r2SCAN predicts that Au3GaInSb [P21/m] has an Au 5d projected DOS at the Fermi level (states/eV per Au atom) of 0.097, an In 5s projected DOS at the Fermi level (states/eV per In atom) of 0.10, an In 5p projected DOS at the Fermi level (states/eV per In atom) of 0.37, a Ga 4s projected DOS at the Fermi level (states/eV per Ga atom) of 0.16, a Ga 4p projected DOS at the Fermi level (states/eV per Ga atom) of 0.31 and a Sb 5s projected DOS at the Fermi level (states/eV per Sb atom) of 0.054. r2SCAN predicts that Hf6InSb2 [P-62m] has a Hf 5d projected DOS at the Fermi level (states/eV per Hf atom) of 0.41, an In 5s projected DOS at the Fermi level (states/eV per In atom) of 0.008, an In 5p projected DOS at the Fermi level (states/eV per In atom) of 0.036, a Sb 5s projected DOS at the Fermi level (states/eV per Sb atom) of 0.002 and a Sb 5p projected DOS at the Fermi level (states/eV per Sb atom) of 0.040. r2SCAN gives In5LaMg [P4/mmm] a La 5d projected DOS at the Fermi level (states/eV per La atom) of 0.37, a La 4f projected DOS at the Fermi level (states/eV per La atom) of 0.13, an In 5s projected DOS at the Fermi level (states/eV per In atom) of 0.087 and an In 5p projected DOS at the Fermi level (states/eV per In atom) of 0.29. r2SCAN gives La2Pd3Si4Zn [P-4m2] a La 5d projected DOS at the Fermi level (states/eV per La atom) of 0.52, a La 4f projected DOS at the Fermi level (states/eV per La atom) of 0.083, a Pd 4d projected DOS at the Fermi level (states/eV per Pd atom) of 0.17, a Zn 3d projected DOS at the Fermi level (states/eV per Zn atom) of 0.013 and a Si 3p projected DOS at the Fermi level (states/eV per Si atom) of 0.31.